{"formula": "TlBiO3", "sg": "R3c, rhombohedral", "xc": "HSE06", "electron complexity factor (HSE06)": 2.8, "HSE06 conduction-band effective mass in the light-mass direction [m_e]": 0.87, "HSE06 electron effective mass along the heaviest direction [m_e]": 3.06, "smallest HSE06-calculated vertical energy difference between the electron band and the next band near the CB edge [eV]": 1.26, "assured electron complexity factor (HSE06)": 2.8, "assured HSE06 electron DOS effective mass [m_e]": 3.27}
{"formula": "In2AlP3", "sg": "Imm2, orthorhombic", "xc": "HSE06", "electron complexity factor (HSE06)": 1.1, "HSE06 conduction-band effective mass in the light-mass direction [m_e]": 0.18, "HSE06 electron effective mass along the heaviest direction [m_e]": 0.28, "smallest HSE06-calculated vertical energy difference between the electron band and the next band near the CB edge [eV]": 0.51, "assured electron complexity factor (HSE06)": 0.9, "assured HSE06 electron DOS effective mass [m_e]": 0.14}